Sr$_2$BiInO$_6$ in P2$_1$/c, No. 14, electrons as charge carriers by r²SCAN with spin–orbit coupling => S (600 K, doping 1e+18 cm⁻³) -502 μV/K, S (600 K, doping 1e+19 cm⁻³) -306 μV/K, S (600 K, doping 1e+20 cm⁻³) -130 μV/K
NbSbO$_4$ in Pnna, No. 52, p-type carriers by r²SCAN with spin–orbit coupling => S (600 K, doping 1e+18 cm⁻³) 747 μV/K, S (600 K, doping 1e+19 cm⁻³) 548 μV/K, S (600 K, doping 1e+20 cm⁻³) 350 μV/K, S (600 K, doping 1e+21 cm⁻³) 152 μV/K
Ca$_2$B$_2$O$_5$ in P2$_1$/c, No. 14, p-type carriers by r²SCAN with spin–orbit coupling => S (600 K, doping 1e+18 cm⁻³) 752 μV/K, S (600 K, doping 1e+19 cm⁻³) 554 μV/K, S (600 K, doping 1e+20 cm⁻³) 355 μV/K, S (600 K, doping 1e+21 cm⁻³) 150 μV/K
Ag(XeF$_2$)$_2$(PF$_6$) in I4/mcm, No. 140, p-type carriers by r²SCAN with spin–orbit coupling => S (600 K, doping 1e+18 cm⁻³) 679 μV/K, S (600 K, doping 1e+19 cm⁻³) 481 μV/K, S (600 K, doping 1e+20 cm⁻³) 283 μV/K, S (600 K, doping 1e+21 cm⁻³) 95 μV/K
AlNbO$_4$ in P2/c, No. 13, electrons as charge carriers by HSE06 with spin–orbit coupling => S (600 K, doping 1e+18 cm⁻³) -725 μV/K, S (600 K, doping 1e+19 cm⁻³) -527 μV/K, S (600 K, doping 1e+20 cm⁻³) -333 μV/K, S (600 K, doping 1e+21 cm⁻³) -165 μV/K
TcO$_3$F in P2$_1$/c, No. 14, electrons as charge carriers by HSE06 with spin–orbit coupling => S (600 K, doping 1e+18 cm⁻³) -783 μV/K, S (600 K, doping 1e+19 cm⁻³) -585 μV/K, S (600 K, doping 1e+20 cm⁻³) -387 μV/K, S (600 K, doping 1e+21 cm⁻³) -194 μV/K
NdSb in Fm-3m, electrons by r²SCAN with spin–orbit coupling (remark: The undoped crystal's own electrons and holes change the coefficient by 10 μV/K or more up to 10²⁰ per cm³ at 300 K, up to 10²¹ at 600 K and up to 10²¹ at 900 K, and the second set's often at heavier doping and lower temperature too. Those values hang on the overlap, and on giving electrons and holes the same relaxation time. r2SCAN can close a real gap. In the DFT code and without spin-orbit coupling, HSE06 gives these bands no gap) => S (600 K, doping 1e+18 cm⁻³) -15 μV/K, S (600 K, doping 1e+19 cm⁻³) -16 μV/K, S (600 K, doping 1e+20 cm⁻³) -17 μV/K, S (600 K, doping 1e+21 cm⁻³) -22 μV/K
beta-MgCl2 in P-3m1, electrons by HSE06 with spin–orbit coupling => S (600 K, doping 1e+18 cm⁻³) -457 μV/K, S (600 K, doping 1e+19 cm⁻³) -263 μV/K, S (600 K, doping 1e+20 cm⁻³) -99 μV/K
Ba$_3$Ag$_2$Zn$_2$P$_4$ in P$\bar{3}$m1, No. 164, electrons as charge carriers by r²SCAN with spin–orbit coupling (remark: The undoped crystal's own electrons and holes change the coefficient by 10 μV/K or more up to 10²⁰ per cm³ at 300 K, up to 10²⁰ at 600 K and up to 10²⁰ at 900 K, and the second set's often at heavier doping and lower temperature too. Those values, of which some even have their sign reversed, hang on the overlap, and on giving electrons and holes the same relaxation time. r2SCAN can close a real gap) => S (600 K, doping 1e+21 cm⁻³) -70 μV/K
Zr$_4$O$_5$N$_2$ in I4cm, No. 108, electrons as charge carriers by HSE06 with spin–orbit coupling => S (600 K, doping 1e+18 cm⁻³) -555 μV/K, S (600 K, doping 1e+19 cm⁻³) -358 μV/K, S (600 K, doping 1e+20 cm⁻³) -173 μV/K, S (600 K, doping 1e+21 cm⁻³) -43 μV/K
AsSe$_2$ in C2/m, No. 12, electrons as charge carriers by r²SCAN with spin–orbit coupling (remark: The undoped crystal's own electrons and holes change the coefficient by 10 μV/K or more up to 10¹⁹ per cm³ at 900 K, and the second set's often at heavier doping and lower temperature too. Those values hang on the gap, and on giving electrons and holes the same relaxation time. r2SCAN usually makes a gap too narrow. HSE06 gives these bands a gap of 1.08 eV) => S (600 K, doping 1e+18 cm⁻³) -502 μV/K, S (600 K, doping 1e+19 cm⁻³) -311 μV/K, S (600 K, doping 1e+20 cm⁻³) -144 μV/K, S (600 K, doping 1e+21 cm⁻³) -67 μV/K
kalsilite (KAlSiO$_4$) in P6$_3$, No. 173, electrons as charge carriers by r²SCAN with spin–orbit coupling => S (600 K, doping 1e+18 cm⁻³) -494 μV/K, S (600 K, doping 1e+19 cm⁻³) -298 μV/K, S (600 K, doping 1e+20 cm⁻³) -125 μV/K
Bi$_4$SnTe$_7$ in P$\bar{3}$m1, No. 164, electrons as charge carriers by r²SCAN with spin–orbit coupling (remark: The undoped crystal's own electrons and holes change the coefficient by 10 μV/K or more up to 10¹⁹ per cm³ at 300 K, up to 10²⁰ at 600 K and up to 10²⁰ at 900 K, and the second set's often at heavier doping and lower temperature too. Those values, of which some even have their sign reversed, hang on the gap, and on giving electrons and holes the same relaxation time. r2SCAN usually makes a gap too narrow. HSE06 gives these bands a gap of 0.06 eV) => S (600 K, doping 1e+20 cm⁻³) -92 μV/K
Cs$_2$AgSbCl$_6$ double perovskite, p-type carriers by r²SCAN with spin–orbit coupling => S (600 K, doping 1e+18 cm⁻³) 612 μV/K, S (600 K, doping 1e+19 cm⁻³) 415 μV/K, S (600 K, doping 1e+20 cm⁻³) 225 μV/K, S (600 K, doping 1e+21 cm⁻³) 59 μV/K
BeAlSiO4(OH) in P21/c, electrons by HSE06 with spin–orbit coupling => S (600 K, doping 1e+18 cm⁻³) -487 μV/K, S (600 K, doping 1e+19 cm⁻³) -292 μV/K, S (600 K, doping 1e+20 cm⁻³) -121 μV/K
hilgardite-1A (Ca$_2$B$_5$O$_9$Cl·H$_2$O), p-type carriers by HSE06 with spin–orbit coupling => S (600 K, doping 1e+18 cm⁻³) 776 μV/K, S (600 K, doping 1e+19 cm⁻³) 577 μV/K, S (600 K, doping 1e+20 cm⁻³) 378 μV/K, S (600 K, doping 1e+21 cm⁻³) 176 μV/K
Dy$_2$NiAs$_2$ in P6$_3$/mmc, No. 194, electrons as charge carriers by r²SCAN with spin–orbit coupling (remark: The undoped crystal's own electrons and holes change the coefficient by 10 μV/K or more up to 10²¹ per cm³ at 300 K, up to 10²¹ at 600 K and up to 10²¹ at 900 K, and the second set's often at heavier doping and lower temperature too. Those values hang on the overlap, and on giving electrons and holes the same relaxation time. r2SCAN can close a real gap. In the DFT code and without spin-orbit coupling, HSE06 gives these bands no gap) => S (600 K, doping 1e+18 cm⁻³) -17 μV/K, S (600 K, doping 1e+19 cm⁻³) -17 μV/K, S (600 K, doping 1e+20 cm⁻³) -19 μV/K, S (600 K, doping 1e+21 cm⁻³) -28 μV/K
In$_2$AlAs$_3$ in I$\bar{4}$m2, No. 119, electrons as charge carriers by r²SCAN with spin–orbit coupling => S (600 K, doping 1e+18 cm⁻³) -243 μV/K, S (600 K, doping 1e+19 cm⁻³) -94 μV/K
Ca$_2$MgO$_3$ in P$\bar{3}$m1, No. 164, p-type carriers by HSE06 with spin–orbit coupling => S (600 K, doping 1e+18 cm⁻³) 711 μV/K, S (600 K, doping 1e+19 cm⁻³) 514 μV/K, S (600 K, doping 1e+20 cm⁻³) 323 μV/K, S (600 K, doping 1e+21 cm⁻³) 162 μV/K
TeO3 in Pnna, electrons by HSE06 with spin–orbit coupling => S (600 K, doping 1e+18 cm⁻³) -479 μV/K, S (600 K, doping 1e+19 cm⁻³) -284 μV/K, S (600 K, doping 1e+20 cm⁻³) -114 μV/K
CdIn$_4$As$_4$Se in R3m, No. 160, p-type carriers by HSE06 with spin–orbit coupling => S (600 K, doping 1e+18 cm⁻³) 314 μV/K, S (600 K, doping 1e+19 cm⁻³) 279 μV/K, S (600 K, doping 1e+20 cm⁻³) 134 μV/K, S (600 K, doping 1e+21 cm⁻³) 66 μV/K
Ag$_2$In$_2$SeS$_3$ in C2, No. 5, electrons as charge carriers by r²SCAN with spin–orbit coupling (remark: The undoped crystal's own electrons and holes change the coefficient by 10 μV/K or more up to 10¹⁸ per cm³ at 900 K, and the second set's often at heavier doping and lower temperature too. Those values hang on the gap, and on giving electrons and holes the same relaxation time. r2SCAN usually makes a gap too narrow. HSE06 gives these bands a gap of 1.36 eV) => S (600 K, doping 1e+18 cm⁻³) -322 μV/K, S (600 K, doping 1e+19 cm⁻³) -147 μV/K, S (600 K, doping 1e+20 cm⁻³) -49 μV/K
L-SbOF, electrons as charge carriers by HSE06 with spin–orbit coupling => S (600 K, doping 1e+18 cm⁻³) -637 μV/K, S (600 K, doping 1e+19 cm⁻³) -439 μV/K, S (600 K, doping 1e+20 cm⁻³) -248 μV/K, S (600 K, doping 1e+21 cm⁻³) -100 μV/K
Sr$_2$Sn$_3$O$_8$ in C2/m, No. 12, electrons as charge carriers by HSE06 with spin–orbit coupling => S (600 K, doping 1e+18 cm⁻³) -455 μV/K, S (600 K, doping 1e+19 cm⁻³) -261 μV/K, S (600 K, doping 1e+20 cm⁻³) -98 μV/K
La$_4$Bi$_2$O$_9$ in P1, No. 1, electrons as charge carriers by HSE06 with spin–orbit coupling => S (600 K, doping 1e+18 cm⁻³) -643 μV/K, S (600 K, doping 1e+19 cm⁻³) -446 μV/K, S (600 K, doping 1e+20 cm⁻³) -252 μV/K, S (600 K, doping 1e+21 cm⁻³) -87 μV/K
BaV$_2$O$_6$ in C2/m, No. 12, p-type carriers by HSE06 with spin–orbit coupling (remark: The holes are so heavy that they may hop rather than move in bands, which the calculation assumes) => S (600 K, doping 1e+18 cm⁻³) 866 μV/K, S (600 K, doping 1e+19 cm⁻³) 668 μV/K, S (600 K, doping 1e+20 cm⁻³) 469 μV/K, S (600 K, doping 1e+21 cm⁻³) 271 μV/K
KSc2F7 in Cmmm, holes by HSE06 with spin–orbit coupling (remark: The holes are so heavy that they may hop rather than move in bands, which the calculation assumes) => S (600 K, doping 1e+18 cm⁻³) 883 μV/K, S (600 K, doping 1e+19 cm⁻³) 684 μV/K, S (600 K, doping 1e+20 cm⁻³) 486 μV/K, S (600 K, doping 1e+21 cm⁻³) 289 μV/K
alpha-Ce(SO$_4$)$_2$·4H$_2$O, electrons as charge carriers by HSE06 with spin–orbit coupling (remark: The electrons are so heavy that they may hop rather than move in bands, which the calculation assumes) => S (600 K, doping 1e+18 cm⁻³) -896 μV/K, S (600 K, doping 1e+19 cm⁻³) -698 μV/K, S (600 K, doping 1e+20 cm⁻³) -499 μV/K, S (600 K, doping 1e+21 cm⁻³) -298 μV/K
SrHgO$_2$ in R$\bar{3}$m, No. 166, electrons as charge carriers by r²SCAN with spin–orbit coupling => S (600 K, doping 1e+18 cm⁻³) -578 μV/K, S (600 K, doping 1e+19 cm⁻³) -383 μV/K, S (600 K, doping 1e+20 cm⁻³) -215 μV/K, S (600 K, doping 1e+21 cm⁻³) -122 μV/K
Sr$_3$GeS$_4$ in Pmn2$_1$, No. 31, p-type carriers by r²SCAN with spin–orbit coupling => S (600 K, doping 1e+18 cm⁻³) 603 μV/K, S (600 K, doping 1e+19 cm⁻³) 405 μV/K, S (600 K, doping 1e+20 cm⁻³) 213 μV/K, S (600 K, doping 1e+21 cm⁻³) 67 μV/K
Ca$_2$ZrTiGe$_2$O$_{10}$ in P$\bar{1}$, No. 2, electrons as charge carriers by HSE06 with spin–orbit coupling => S (600 K, doping 1e+18 cm⁻³) -718 μV/K, S (600 K, doping 1e+19 cm⁻³) -520 μV/K, S (600 K, doping 1e+20 cm⁻³) -324 μV/K, S (600 K, doping 1e+21 cm⁻³) -138 μV/K
AlSiP in R3m, holes by HSE06 with spin–orbit coupling => S (600 K, doping 1e+18 cm⁻³) 591 μV/K, S (600 K, doping 1e+19 cm⁻³) 394 μV/K, S (600 K, doping 1e+20 cm⁻³) 204 μV/K, S (600 K, doping 1e+21 cm⁻³) 62 μV/K